{"formula": "SiC", "sg": "Cmmm", "xc": "r²SCAN+D3(BJ)", "longest center-to-vertex distance in the C coordination polyhedron [Å]": 1.369}